First-principles data

r2SCAN+rVV10 gives CdO (100) [Fm-3m] on RbBr (100) [Fm-3m] a work of separation of 0.39 J/m^2, a shortest distance across the interface of 3.01 Å and a dipole-induced potential shift at the interface of 1.11 eV.

r2SCAN+rVV10 predicts that LiO (0001) [P63/mmc] on Al2O3 (01-12) [R-3c] has a work of separation of 1.10 J/m^2, a shortest distance across the interface of 1.84 Å and a dipole-induced potential shift at the interface of -2.86 eV.

r2SCAN+rVV10 gives TiSe2 (0001) [P-3m1] on Sb2TeSe2 (0001) [R3m] (remark: this method failed a lab check: work of separation) a work of separation of 0.306 J/m^2.

r2SCAN+rVV10 predicts that Ga2AsP (100) [P-4m2] [zincblende (110)] on Si (110) [Fd-3m] has a work of separation of 2.80 J/m^2, a shortest distance across the interface of 2.28 Å and a dipole-induced potential shift at the interface of -0.192 eV.